First-principles data

1. Co2NiAl3 in C2/m: r²SCAN unit-cell volume (Z = 2) 141.7 Å³
2. K2CaI4 in C2/m: PBEsol unit-cell volume (14 atoms) 568.3 Å³, volume per atom 40.59 Å³
3. AsSbSeTe2 in C2: PBEsol unit-cell volume 563.6 Å³, number of formula units Z 4
4. Ti$_{2}$CoAl$_{3}$ in P4/mmm, tetragonal: r²SCAN unit-cell volume 86.58 Å³, number of formula units Z 1
5. SrB$_{2}$S$_{4}$ in Cc, monoclinic: r²SCAN unit-cell volume (Z = 4) 565.0 Å³
6. Sr$_{5}$In$_{4}$Al in P4/mmm, tetragonal: r²SCAN unit-cell volume 328.5 Å³, number of formula units Z 1
7. SrSn2As2 in R-3m: rev-vdW-DF2 unit-cell volume (hexagonal axes, Z = 3) 421.5 Å³
8. BaHfSe3 in Cmcm: r2SCAN+rVV10 unit-cell volume (20 atoms) 584.2 Å³
9. ZrW5N6 in P-3m1: PBEsol unit-cell volume 123.4 Å³, number of atoms in the cell 12
10. In2Al2P3As in P3m1: PBEsol unit-cell volume 187.8 Å³, number of formula units Z 1
11. Cd$_{4}$HgSe$_{5}$ in P3m1, trigonal: r²SCAN unit-cell volume 581.8 Å³, number of formula units Z 2, volume per atom 29.09 Å³
12. CsCl-type CuZr: PBEsol unit-cell volume (Z = 1) 33.46 Å³, volume per atom 16.73 Å³
13. Mg$_{2}$SnGeP$_{4}$ in I$\bar{4}$, tetragonal: LDA unit-cell volume 364.6 Å³, number of formula units Z 2
14. In$_{6}$PAs$_{2}$Sb$_{3}$ in Cm, monoclinic: PET-OMat-S (machine-learned potential) unit-cell volume (Z = 2) 779.1 Å³, volume per atom 32.46 Å³
15. NaLaSSe in R3m, rhombohedral: PBEsol+D3(BJ) unit-cell volume (hexagonal axes) 298.8 Å³, number of atoms in the cell 12
16. RuCuAl$_{4}$ in P4/nmm, tetragonal: r²SCAN unit-cell volume (12 atoms) 194.3 Å³
17. NbMoSi$_{3}$C$_{5}$ in P3m1, trigonal: r²SCAN unit-cell volume (Z = 1) 115.5 Å³
18. RbLiCdSe$_{2}$ in I$\bar{4}$m2, tetragonal: r²SCAN unit-cell volume 271.3 Å³, number of atoms in the cell 10
19. RhAl$_{15}$Bi$_{8}$As$_{8}$ in C2, monoclinic: r2SCAN+rVV10 unit-cell volume (64 atoms) 1699 Å³
20. ZrSiC2 in P63mc: PET-OMAD-S+D3(BJ) (machine-learned potential) unit-cell volume (8 atoms) 103.6 Å³
21. Sc$_{3}$SiC in Pm$\bar{3}$m, cubic: OFR2 unit-cell volume (Z = 1) 85.40 Å³
22. LaFe$_{3}$CoB in P6/mmm, hexagonal: PBE unit-cell volume (Z = 2) 162.7 Å³, volume per atom 13.56 Å³
23. Cu$_{2}$Ta$_{2}$P$_{3}$Cl$_{3}$ in Amm2, orthorhombic: WC unit-cell volume 343.3 Å³, number of formula units Z 2
24. AuOBr in Cmme: r2SCAN+D4 unit-cell volume 592.1 Å³, number of atoms in the cell 24
25. Gd2Mo2O7 in Fd-3m: PET-OMat-S (machine-learned potential) unit-cell volume 1150 Å³, number of formula units Z 8
26. VMo$_{2}$NbC$_{4}$ in Cmmm, orthorhombic: HSE12s unit-cell volume (16 atoms) 158.5 Å³
27. HgSO$_{4}$ in Pmn2$_{1}$, orthorhombic: r²SCAN unit-cell volume (Z = 2) 154.0 Å³
28. 2H-GaP: PBE unit-cell volume 83.36 Å³, number of formula units Z 2
29. BaTiNb2O8 in C2/m: r²SCAN unit-cell volume (Z = 2) 398.6 Å³
30. CsKBr2 in R-3m: PBEsol unit-cell volume (hexagonal axes) 486.2 Å³, number of formula units Z 3
31. SbAsO4 in P21/m: SevenNet-0+D3(BJ) (machine-learned potential) unit-cell volume 178.6 Å³, number of formula units Z 2
32. TaNbAg$_{3}$ in Cmcm, orthorhombic: PBEsol unit-cell volume 335.9 Å³, number of atoms in the cell 20